DFT results

Q: What does r2SCAN give for orthorhombic Zr2Au2Ga3 intermetallic [Cmcm]?
A: The computed electronic band gap is 0.0 eV.

Q: What does r2SCAN+SOC give for a fluorite-type radium fluoride(111) slab (film 11.0 angstroms in thickness)?
A: The valence band maximum below the vacuum level is 7.2 eV.

Task: estimate the r2SCAN+U result for orthorhombic KCuNiF6 (potassium copper nickel fluoride) [Pnma].
Answer: maximum local magnetic moment 1.65 μ_B, μ_0M_s 0.00 T and energy gain of the FM state over the most stable alternative spin configuration -71 meV per magnetic atom

Q: What does r2SCAN+rVV10 give for amorphous Si55Ca36Mg9 oxide (remark: a learned potential made the glass)?
A: The mass per unit volume is 2.749 g/cm3, the E is 72.984 GPa, the cation coordination number (mean) is 4.825, the mean bond length ⟨d⟩ is 2.011 Å and the per-atom formation energy is -3.148 eV per atom.

Q: What does r2SCAN give for monoclinic LiPtF5 (lithium platinum fluoride) [C2/c]?
A: The energy offset between the first and second valence bands is 0.00 eV.

Task: estimate the r2SCAN+rVV10 shifted to the HSE06 gap result for Rb4OsN3 [P-1].
Answer: refractive index (589 nm, 47° from c) 1.64, refractive index at 589 nm for light polarized at 17° to b 2.04 and refractive index (589 nm, 43° from c) 2.08

Task: estimate the r2SCAN result for a (01-12)-oriented surface of rhombohedral YCo3 intermetallic [R-3m] (outermost layer 3 Co, subsurface Y).
Answer: surface energy γ 1.7 J/m^2

In experiments on SiO2 (phase not stated), the band gap is 9.0 eV (indirect).
Task: estimate the HSE06 result for tetragonal silica [I-42d].
Answer: computed electronic band gap 7.9 eV

Q: What does r2SCAN give for ScNb2O6 [P42/mnm]?
A: The V/N is 12 Å³/atom.

Experiment gives unstrained ZnS (sphalerite, F-43m) a band gap of 3.7 eV (0 K).
Q: What does PBEsol give for zinc-blende ZnS [F-43m] (under uniaxial strain of +3% in the [110] direction)?
A: The computed electronic band gap is 2.0 eV.

Q: What does r2SCAN with HSE06's shift give for melt-quenched amorphous Ge46Te27Se27 (at.%) (remark: a learned potential made the glass)?
A: The refractive index at a wavelength of 1550 nm is 4.155.

Task: estimate the rev-vdW-DF2 result for tetragonal Ti2IrSi3 (titanium iridium silicide) [P4/mmm].
Answer: computed electronic band gap 0.0 eV

Task: estimate the r2SCAN result for monoclinic Y3Ag2Sn4 intermetallic [C2/m].
Answer: abs. cross section per particle volume (small sphere in water, 400–700 nm) 12 μm²/μm³ and abs. cross section per particle volume (small sphere in water, 700–1350 nm) 5.0 μm²/μm³

Task: estimate the r2SCAN + SOC result for orthorhombic CaSn2Se3 (calcium tin selenide) [Immm] (remark: The undoped crystal's own electrons and holes change the coefficient by 10 μV/K or more up to 10¹⁹ per cm³ at 900 K, and the second set's often at heavier doping and lower temperature too. Those values hang on the gap, and on giving electrons and holes the same relaxation time. r2SCAN usually makes a gap too narrow. HSE06 gives these bands a gap of 0.72 eV).
Answer: electrical conductivity per relaxation time σ/τ of the undoped material at room temperature 3.7e-05 ×10¹⁸ per Ω m s, electrical conductivity per relaxation time σ/τ of the undoped material at 600 K 0.025 ×10¹⁸ per Ω m s and electrical conductivity per relaxation time σ/τ of the undoped material at 900 K 0.30 ×10¹⁸ per Ω m s

Task: estimate the r2SCAN result for orthorhombic EuMgPb intermetallic [Pnma].
Answer: stiffness matrix element C11 68.0 GPa, stiffness matrix element C12 22.3 GPa, stiffness matrix element C13 17.2 GPa, stiffness matrix element C22 78.3 GPa, stiffness matrix element C23 33.7 GPa and stiffness matrix element C33 57.0 GPa

Q: What does r2SCAN give for Ti3O3N2 [Cmcm]?
A: The V/N is 11 Å³/atom.